Computed values

Task: estimate the r²SCAN+rVV10 result for RbAgHgCl₄ (P2₁/m).
Answer: ΔE_hull 57 meV atom⁻¹, cohesive energy of the solid 2.62 eV atom⁻¹, theoretical density 4.59 g/cm3 and ΔHf (incl. SOC) -1.186 eV atom⁻¹